{"compound": "PtNi4", "space_group": "I4/m", "system": "+2.4% biaxial strain in the (001) plane", "method": "MACE-MPA-0 (machine-learned potential)", "strain energy per atom [meV per atom]": 8.967, "mean biaxial stress (tension positive) [GPa]": 4.670}